PBE+D3(BJ) run on SnSSe (P3m1, No. 156), sheet, number of layers: 2 finished: cleavage energy = 0.37 J/m2